Simulation summary

With r2SCAN, we obtain for Ti5Sb3P [P63/mcm] (remark: metallic, and in good metals electrons carry most of the heat) a Pugh ratio (K/G) of 1.89, a longitudinal speed of sound of 5.59 km s⁻¹, a transverse acoustic velocity of 3.12 km s⁻¹, a mean sound speed of 3.47 km s⁻¹, a Debye temp. of 397 K and a minimum lattice thermal conductivity κ_min of 0.97 W/m-K.
With r2SCAN, we obtain for Ca2LaPt3 [Cmmm] (remark: metallic, and in good metals electrons carry most of the heat) a Pugh ratio (K/G) of 2.71, a longitudinal speed of sound of 3.44 km s⁻¹, a transverse acoustic velocity of 1.71 km s⁻¹, a mean sound speed of 1.92 km s⁻¹, a Debye temp. of 204 K and a minimum lattice thermal conductivity κ_min of 0.48 W/m-K.
With r2SCAN+rVV10, we obtain for C9H17NO4 [P21] a Pugh ratio (K/G) of 1.65, a longitudinal speed of sound of 4.18 km s⁻¹, a transverse acoustic velocity of 2.42 km s⁻¹, a mean sound speed of 2.69 km s⁻¹, a Debye temp. of 406 K and a minimum lattice thermal conductivity κ_min of 1.3 W/m-K.
Calculations on Zr6CN3 [R3] with r2SCAN (remark: metallic, and in good metals electrons carry most of the heat) yield a Pugh ratio (K/G) of 1.80, a longitudinal speed of sound of 7.15 km s⁻¹, a transverse acoustic velocity of 4.04 km s⁻¹, a mean sound speed of 4.49 km s⁻¹, a Debye temp. of 546 K and a minimum lattice thermal conductivity κ_min of 1.4 W/m-K.
With r2SCAN, we obtain for the Pd-Ag-Zn compound Pd3Ag2Zn [Cmmm] (remark: metallic, and in good metals electrons carry most of the heat) a Pugh ratio (K/G) of 3.71, a longitudinal speed of sound of 4.23 km s⁻¹, a transverse acoustic velocity of 1.88 km s⁻¹, a mean sound speed of 2.12 km s⁻¹, a Debye temp. of 254 K and a minimum lattice thermal conductivity κ_min of 0.72 W/m-K.
Calculations on Sr7Ca3 [C2/m] with r2SCAN (remark: metallic, and in good metals electrons carry most of the heat) yield a Pugh ratio (K/G) of 1.66, a longitudinal speed of sound of 3.28 km s⁻¹, a transverse acoustic velocity of 1.89 km s⁻¹, a mean sound speed of 2.10 km s⁻¹, a Debye temp. of 168 K and a minimum lattice thermal conductivity κ_min of 0.28 W/m-K.
With r2SCAN, we obtain for LiBr·H2O [Cmcm] a Pugh ratio (K/G) of 1.76, a longitudinal speed of sound of 4.05 km s⁻¹, a transverse acoustic velocity of 2.31 km s⁻¹, a mean sound speed of 2.56 km s⁻¹, a Debye temp. of 327 K and a minimum lattice thermal conductivity κ_min of 0.89 W/m-K.
With r2SCAN, we obtain for TiNb2Au [P4mm] (remark: metallic, and in good metals electrons carry most of the heat) a Pugh ratio (K/G) of 3.40, a longitudinal speed of sound of 4.73 km s⁻¹, a transverse acoustic velocity of 2.17 km s⁻¹, a mean sound speed of 2.45 km s⁻¹, a Debye temp. of 281 K and a minimum lattice thermal conductivity κ_min of 0.75 W/m-K.
With r2SCAN, we obtain for glaserite-type Mo2NaCs3O8 a Pugh ratio (K/G) of 2.17, a longitudinal speed of sound of 3.18 km s⁻¹, a transverse acoustic velocity of 1.70 km s⁻¹, a mean sound speed of 1.90 km s⁻¹, a Debye temp. of 207 K and a minimum lattice thermal conductivity κ_min of 0.49 W/m-K.
With r2SCAN+rVV10, we obtain for C10H10N4 [P-1] a Pugh ratio (K/G) of 2.08, a longitudinal speed of sound of 3.93 km s⁻¹, a transverse acoustic velocity of 2.13 km s⁻¹, a mean sound speed of 2.37 km s⁻¹, a Debye temp. of 341 K and a minimum lattice thermal conductivity κ_min of 1.1 W/m-K.
Calculations on Ti3Co2P6TeO24 [R3] with r2SCAN+U yield a Pugh ratio (K/G) of 1.84, a longitudinal speed of sound of 7.03 km s⁻¹, a transverse acoustic velocity of 3.95 km s⁻¹, a mean sound speed of 4.40 km s⁻¹, a Debye temp. of 565 K and a minimum lattice thermal conductivity κ_min of 1.6 W/m-K.
With r2SCAN, we obtain for LaRuGeF [P4/nmm] (remark: metallic, and in good metals electrons carry most of the heat) a Pugh ratio (K/G) of 2.03, a longitudinal speed of sound of 4.81 km s⁻¹, a transverse acoustic velocity of 2.62 km s⁻¹, a mean sound speed of 2.93 km s⁻¹, a Debye temp. of 331 K and a minimum lattice thermal conductivity κ_min of 0.81 W/m-K.
With r2SCAN, we obtain for the Y-Ru-Sn compound Y2Ru2Sn [C2/c] (remark: metallic, and in good metals electrons carry most of the heat) a Pugh ratio (K/G) of 2.66, a longitudinal speed of sound of 4.58 km s⁻¹, a transverse acoustic velocity of 2.29 km s⁻¹, a mean sound speed of 2.57 km s⁻¹, a Debye temp. of 275 K and a minimum lattice thermal conductivity κ_min of 0.66 W/m-K.
With r2SCAN, we obtain for the Sr-Pd-In compound Sr3Pd4In2 [C2/m] (remark: metallic, and in good metals electrons carry most of the heat) a Pugh ratio (K/G) of 2.67, a longitudinal speed of sound of 3.59 km s⁻¹, a transverse acoustic velocity of 1.79 km s⁻¹, a mean sound speed of 2.01 km s⁻¹, a Debye temp. of 205 K and a minimum lattice thermal conductivity κ_min of 0.47 W/m-K.
With r2SCAN, we obtain for MgSrBaSi2O7 [P21] a Pugh ratio (K/G) of 2.02, a longitudinal speed of sound of 6.20 km s⁻¹, a transverse acoustic velocity of 3.39 km s⁻¹, a mean sound speed of 3.78 km s⁻¹, a Debye temp. of 461 K and a minimum lattice thermal conductivity κ_min of 1.2 W/m-K.
Calculations on the Ca-Ag-Sn compound Ca2Ag2Sn [C2/c] with r2SCAN (remark: metallic, and in good metals electrons carry most of the heat) yield a Pugh ratio (K/G) of 2.54, a longitudinal speed of sound of 3.74 km s⁻¹, a transverse acoustic velocity of 1.90 km s⁻¹, a mean sound speed of 2.13 km s⁻¹, a Debye temp. of 218 K and a minimum lattice thermal conductivity κ_min of 0.49 W/m-K.
With r2SCAN, we obtain for the manganese chromium selenide MnCr2Se4 [C2/m] a Pugh ratio (K/G) of 1.72, a longitudinal speed of sound of 4.48 km s⁻¹, a transverse acoustic velocity of 2.56 km s⁻¹, a mean sound speed of 2.85 km s⁻¹, a Debye temp. of 310 K and a minimum lattice thermal conductivity κ_min of 0.71 W/m-K.
Calculations on Ce6Mg23Si [Fm-3m] with r2SCAN (remark: metallic, and in good metals electrons carry most of the heat) yield a Pugh ratio (K/G) of 1.65, a longitudinal speed of sound of 4.79 km s⁻¹, a transverse acoustic velocity of 2.78 km s⁻¹, a mean sound speed of 3.08 km s⁻¹, a Debye temp. of 310 K and a minimum lattice thermal conductivity κ_min of 0.66 W/m-K.
With r2SCAN, we obtain for the Ba-Ca-Sn compound Ba3Ca4Sn4 [Immm] a Pugh ratio (K/G) of 1.45, a longitudinal speed of sound of 3.70 km s⁻¹, a transverse acoustic velocity of 2.22 km s⁻¹, a mean sound speed of 2.45 km s⁻¹, a Debye temp. of 220 K and a minimum lattice thermal conductivity κ_min of 0.41 W/m-K.
With r2SCAN+rVV10, we obtain for Ba(OH)2·H2O [Pmc21] a Pugh ratio (K/G) of 2.38, a longitudinal speed of sound of 4.22 km s⁻¹, a transverse acoustic velocity of 2.19 km s⁻¹, a mean sound speed of 2.45 km s⁻¹, a Debye temp. of 335 K and a minimum lattice thermal conductivity κ_min of 1.0 W/m-K.
With r2SCAN, we obtain for BaSr7Ti8O24 [Pm-3m] a Pugh ratio (K/G) of 1.56, a longitudinal speed of sound of 8.16 km s⁻¹, a transverse acoustic velocity of 4.79 km s⁻¹, a mean sound speed of 5.31 km s⁻¹, a Debye temp. of 690 K and a minimum lattice thermal conductivity κ_min of 1.9 W/m-K.
With r2SCAN, we obtain for the Y-Pd-Au-Al compound Y2PdAu3Al4 [P-4m2] (remark: metallic, and in good metals electrons carry most of the heat) a Pugh ratio (K/G) of 2.85, a longitudinal speed of sound of 4.43 km s⁻¹, a transverse acoustic velocity of 2.17 km s⁻¹, a mean sound speed of 2.44 km s⁻¹, a Debye temp. of 271 K and a minimum lattice thermal conductivity κ_min of 0.68 W/m-K.
Calculations on the Nb-W-Mo compound Nb2W2Mo3 [C2/m] with r2SCAN (remark: metallic, and in good metals electrons carry most of the heat) yield a Pugh ratio (K/G) of 2.29, a longitudinal speed of sound of 5.75 km s⁻¹, a transverse acoustic velocity of 3.02 km s⁻¹, a mean sound speed of 3.38 km s⁻¹, a Debye temp. of 397 K and a minimum lattice thermal conductivity κ_min of 1.0 W/m-K.
Calculations on the mercury cadmium telluride HgCdTe2 [R3m] with r2SCAN+rVV10 yield a Pugh ratio (K/G) of 3.20, a longitudinal speed of sound of 2.99 km s⁻¹, a transverse acoustic velocity of 1.40 km s⁻¹, a mean sound speed of 1.58 km s⁻¹, a Debye temp. of 144 K and a minimum lattice thermal conductivity κ_min of 0.30 W/m-K.
Calculations on the strontium iridium zinc antimonide Sr2Ir4ZnSb3 [P-4m2] with r2SCAN (remark: metallic, and in good metals electrons carry most of the heat) yield a Pugh ratio (K/G) of 3.35, a longitudinal speed of sound of 4.01 km s⁻¹, a transverse acoustic velocity of 1.85 km s⁻¹, a mean sound speed of 2.09 km s⁻¹, a Debye temp. of 225 K and a minimum lattice thermal conductivity κ_min of 0.56 W/m-K.
With r2SCAN+rVV10, we obtain for the Ba-Ca-Pt compound Ba3CaPt2 [C2/m] (remark: metallic, and in good metals electrons carry most of the heat) a Pugh ratio (K/G) of 2.32, a longitudinal speed of sound of 2.10 km s⁻¹, a transverse acoustic velocity of 1.10 km s⁻¹, a mean sound speed of 1.23 km s⁻¹, a Debye temp. of 106 K and a minimum lattice thermal conductivity κ_min of 0.20 W/m-K.
With r2SCAN, we obtain for BaZnCO3F2 [P63/m] a Pugh ratio (K/G) of 2.00, a longitudinal speed of sound of 4.84 km s⁻¹, a transverse acoustic velocity of 2.65 km s⁻¹, a mean sound speed of 2.96 km s⁻¹, a Debye temp. of 380 K and a minimum lattice thermal conductivity κ_min of 1.0 W/m-K.
With r2SCAN+rVV10, we obtain for the barium platinum silver nitride Ba2PtAgN [P4/mmm] (remark: metallic, and in good metals electrons carry most of the heat) a Pugh ratio (K/G) of 2.14, a longitudinal speed of sound of 3.65 km s⁻¹, a transverse acoustic velocity of 1.96 km s⁻¹, a mean sound speed of 2.18 km s⁻¹, a Debye temp. of 221 K and a minimum lattice thermal conductivity κ_min of 0.49 W/m-K.
With r2SCAN, we obtain for the zirconium platinum indium antimonide Zr2Pt2InSb [I-42d] a Pugh ratio (K/G) of 2.17, a longitudinal speed of sound of 4.71 km s⁻¹, a transverse acoustic velocity of 2.52 km s⁻¹, a mean sound speed of 2.81 km s⁻¹, a Debye temp. of 300 K and a minimum lattice thermal conductivity κ_min of 0.70 W/m-K.
Calculations on Fe3Cu2Sr4O8Se2 [I4/mmm] with r2SCAN (remark: metallic, and in good metals electrons carry most of the heat) yield a Pugh ratio (K/G) of 1.78, a longitudinal speed of sound of 5.18 km s⁻¹, a transverse acoustic velocity of 2.93 km s⁻¹, a mean sound speed of 3.26 km s⁻¹, a Debye temp. of 399 K and a minimum lattice thermal conductivity κ_min of 1.0 W/m-K.
With r2SCAN, we obtain for the Sc-Co-Ru-Sn compound ScCoRuSn [F-43m] (remark: metallic, and in good metals electrons carry most of the heat) a Pugh ratio (K/G) of 1.56, a longitudinal speed of sound of 5.54 km s⁻¹, a transverse acoustic velocity of 3.25 km s⁻¹, a mean sound speed of 3.61 km s⁻¹, a Debye temp. of 430 K and a minimum lattice thermal conductivity κ_min of 1.1 W/m-K.
Calculations on the titanium vanadium silicide Ti2V3Si4 [P21/c] with r2SCAN (remark: metallic, and in good metals electrons carry most of the heat) yield a Pugh ratio (K/G) of 1.50, a longitudinal speed of sound of 8.38 km s⁻¹, a transverse acoustic velocity of 4.98 km s⁻¹, a mean sound speed of 5.52 km s⁻¹, a Debye temp. of 687 K and a minimum lattice thermal conductivity κ_min of 1.8 W/m-K.